| Crystal | Symmetry | Theory | Remark | Total spin moment [μB per formula unit] |
|---|---|---|---|---|
| CuNi4O5 | P-1 | r2SCAN+U+rVV10 | - | 0.00 |
| SrCoF$_6$ | R$\bar{3}$, No. 148 | r2SCAN+U | - | 1.00 |
| FePd | I41/amd | r2SCAN+SOC | - | 3.52 |
| V$_2$InO$_6$ | C2/m, No. 12 | TPSS | other calculations of this phase find no net moment | 1.00 |
| Ag2HfGeO5 | P4/nmm | r²SCAN | - | 0.00 |
| NiPd$_5$Zn$_4$ | P4/mmm, No. 123 | r²SCAN | - | 0.00 |
| Cu$_2$ZnSiSe$_2$S$_2$ | P1, No. 1 | r²SCAN | - | 0.00 |
| Cr$_2$(SO$_4$)$_3$ (chromic sulphate) | R$\bar{3}$, No. 148 | PBE+D3 | D3 may have made this false; in its own antiferromagnetic order | 0.00 |
| Ta$_2$VSe$_2$S$_4$ | R3m, No. 160 | r2SCAN+rVV10 | - | 2.35 |
| SnMoO$_4$ | Cmmm, No. 65 | r²SCAN | - | 2.00 |
| Ti$_2$V$_2$C$_3$ | C2/m, No. 12 | r²SCAN | - | 0.00 |
| Co$_2$Al$_5$ | P6$_3$/mmc, No. 194 | r2SCAN+D3 | - | 0.00 |